Computed values

tetragonal GaMn8 in I4/mmm, no. 139
functional: r2SCAN meta-GGA
unit cell volume (18 atoms): 195.5 Å³
volume per atom: 10.86 Å³

MnPtCo2 in P4/mmm
functional: SevenNet-l3i5 (machine-learned potential)
cell volume (Z = 1): 50.50 Å³
volume per atom: 12.63 Å³

orthorhombic CdCuGaS3 in C222_1, no. 20
functional: r²SCAN+rVV10
cell volume (Z = 4): 489.6 Å³

triclinic In2P2S2SeTe5 in P1, no. 1
functional: r2SCAN meta-GGA
volume of the conventional unit cell: 393.1 Å³
number of formula units Z: 1

triclinic Ag7Cu13 in P1, no. 1
functional: r2SCAN meta-GGA
conventional cell volume (20 atoms): 271.8 Å³

hexagonal BaMnO3 (barium manganite) in P6_3cm, no. 185
functional: MACE-MPA-0 (machine-learned potential)
volume of the conventional unit cell (30 atoms): 438.4 Å³

monoclinic CaLi4O12W3 in P2/c, no. 13
functional: r2SCAN meta-GGA
cell volume V: 441.6 Å³
number of atoms in the cell: 40
volume per atom: 11.04 Å³

hexagonal GaGeV2 in P6_3/mmc, no. 194
functional: r2SCAN meta-GGA
cell volume V (8 atoms): 124.8 Å³

CuAuGa2Se4 in I-4
functional: r2SCAN meta-GGA
conventional cell volume (Z = 2): 370.4 Å³

Al2Ni in Immm
functional: DFT (PBE)
unit cell volume: 81.11 Å³
number of formula units Z: 2

tetragonal In2PRe8 in P4/mmm, no. 123
functional: r2SCAN meta-GGA
volume of the conventional unit cell: 175.0 Å³
number of atoms in the cell: 11

AlNbAs2Br2 in Pm
functional: PBE+D3(BJ)
unit cell volume: 142.0 Å³
number of atoms in the cell: 6